Crystal  Space group  Method  Colour parameter L*  Redness (a*)  b* (CIELAB color)  CIE 1976 a,b chroma
HfZrNiP  P2₁/m  r2SCAN  71  4  1  4